Computed values

crystal & symmetry & method & result \\
\hline
RbCdN3O6 & R3, #146 & DFT-r2SCAN & 4p-projected electron count per Rb site in the occupied bands 6.0; occupied Rb 4p band center relative to the valence band maximum -9.54 eV; 4d-projected electron count per Cd site in the occupied bands 10; occupied Cd 4d band center relative to the valence band maximum -6.93 eV; 2p-projected electron count per N site in the occupied bands 2.6; occupied N 2p band center relative to the valence band maximum -6.73 eV \\
CuCdInS3 & Cm & SCAN & calculated E_g^dir 0.208 eV \\